Calculations on ZnInGaO4 (space group R3m) with r2SCAN+rVV10 yield a maximum M_2 (longitudinal acoustic mode) of 1.95 10⁻¹⁵ s³/kg, a highest value of the Brillouin figure n⁷p²/(ρv) of 67.0 10⁻⁹ m² s/kg, a pressure dependence of the mean index of refraction d⟨n⟩/dP of -3.37 10⁻³ per GPa and a maximum stress-optic coefficient of 5.35 per TPa.
With r2SCAN+rVV10, we obtain for Sc2O2S (space group P63/mmc, No. 194) a maximum M_2 (longitudinal acoustic mode) of 0.50 10⁻¹⁵ s³/kg, a highest value of the Brillouin figure n⁷p²/(ρv) of 70.9 10⁻⁹ m² s/kg, a pressure dependence of the mean index of refraction d⟨n⟩/dP of 0.74 10⁻³ per GPa and a maximum stress-optic coefficient of 2.73 per TPa.
Calculations on Tl2Cu2ZrS4 (space group C2/m) with r2SCAN+rVV10 yield a maximum M_2 (longitudinal acoustic mode) of 415.70 10⁻¹⁵ s³/kg, a highest value of the Brillouin figure n⁷p²/(ρv) of 10207.5 10⁻⁹ m² s/kg, a pressure dependence of the mean index of refraction d⟨n⟩/dP of 35.45 10⁻³ per GPa and a maximum stress-optic coefficient of 71.07 per TPa.
Calculations on LiLa(CO3)2 (space group C2/c, No. 15) with r2SCAN+rVV10 yield a maximum M_2 (longitudinal acoustic mode) of 1.66 10⁻¹⁵ s³/kg, a highest value of the Brillouin figure n⁷p²/(ρv) of 94.2 10⁻⁹ m² s/kg, a pressure dependence of the mean index of refraction d⟨n⟩/dP of 3.04 10⁻³ per GPa and a maximum stress-optic coefficient of 8.60 per TPa.
With r2SCAN+rVV10, we obtain for Zr3SnO8 (space group Fmm2, No. 42) a maximum M_2 (longitudinal acoustic mode) of 0.87 10⁻¹⁵ s³/kg, a highest value of the Brillouin figure n⁷p²/(ρv) of 120 10⁻⁹ m² s/kg, a pressure dependence of the mean index of refraction d⟨n⟩/dP of -0.10 10⁻³ per GPa and a maximum stress-optic coefficient of 6.51 per TPa.